Task: estimate the r²SCAN shifted to the HSE06 gap result for La3OsO7 [Cmcm].
Answer: index of refraction for a-polarized light (589 nm) 2.30, index of refraction along b at a wavelength of 589 nm 2.27 and real part of the refractive index for E ∥ c at 589 nm 2.53

Q: What does r²SCAN+rVV10 shifted to the HSE06 gap give for SbOCl [#12]?
A: The refractive index n for 589 nm light polarised at 5° to the c axis is 1.90, the index of refraction along b at a wavelength of 589 nm is 2.06 and the refractive index nearly perpendicular to (100) at a wavelength of 589 nm is 2.17.

Task: estimate the r²SCAN shifted to the HSE06 gap result for BiCuO2 [#166].
Answer: n(E ⊥ c) at 589 nm 2.51 and real part of the refractive index for E ∥ c at 589 nm 2.30

Task: estimate the r²SCAN shifted to the HSE06 gap result for Na3CrN3 [Cmc21].
Answer: index of refraction for a-polarized light (589 nm) 2.72, index of refraction along b at a wavelength of 589 nm 2.87 and real part of the refractive index for E ∥ c at 589 nm 3.53